Simulation summary

Sc-Zr-Ni compound Sc₅ZrNi₆ [Cmmm] by r2SCAN → field gradient Vzz (Zr) -0.43 ×10²¹ V/m², field gradient's asymmetry (Zr) 0.72, quadrupole coupling size (Zr) 1.83 MHz, highest NQR line (Zr) 0.507 MHz
C₆H₅F₄NO₃S [P2₁/c] by r2SCAN+rVV10 → field gradient Vzz (N) 11.7 ×10²¹ V/m², field gradient's asymmetry (N) 0.42, quadrupole coupling size (N) 5.80 MHz, highest NQR line (N) 4.96 MHz, field gradient Vzz (S) 2.53 ×10²¹ V/m², field gradient's asymmetry (S) 0.26
La-Al-Sn compound La₈Al₂Sn [Immm] by r2SCAN → field gradient Vzz (Al) 1.33 ×10²¹ V/m², field gradient's asymmetry (Al) 0.37, quadrupole coupling size (Al) 4.70 MHz, highest NQR line (Al) 1.37 MHz, field gradient Vzz (Sn) -8.14 ×10²¹ V/m², field gradient's asymmetry (Sn) 0.19
YV2Ru2 [I4/mmm] by r2SCAN → field gradient Vzz (Ru) -9.78 ×10²¹ V/m², field gradient's asymmetry (Ru) 0.00, quadrupole coupling size (Ru) 109 MHz, highest NQR line (Ru) 32.6 MHz
Ti-Sn compound Ti₅Sn₂ [C2/m] by r2SCAN → field gradient Vzz (Sn) 4.34 ×10²¹ V/m², field gradient's asymmetry (Sn) 0.51
cesium strontium rhodium fluoride CsSrRhF₆ [Imma] by r2SCAN → field gradient Vzz (Cs) 6.24 ×10²¹ V/m², field gradient's asymmetry (Cs) 0.07, quadrupole coupling size (Cs) 0.517 MHz, highest NQR line (Cs) 0.111 MHz, field gradient Vzz (Sr) 8.19 ×10²¹ V/m², field gradient's asymmetry (Sr) 0.85
CeCl₄I₂K₂ [C2/m] by r2SCAN+rVV10 → field gradient Vzz (I) 11.5 ×10²¹ V/m², field gradient's asymmetry (I) 0.17, quadrupole coupling size (I) 192 MHz, highest NQR line (I) 57.2 MHz, field gradient Vzz (Cl) 2.16 ×10²¹ V/m², field gradient's asymmetry (Cl) 0.19
C₁₃H₁₁CdNO₇ [P1̄] by r2SCAN+rVV10 → field gradient Vzz (N) -4.94 ×10²¹ V/m², field gradient's asymmetry (N) 0.18, quadrupole coupling size (N) 2.44 MHz, highest NQR line (N) 1.94 MHz, field gradient Vzz (Cd) 3.30 ×10²¹ V/m², field gradient's asymmetry (Cd) 0.59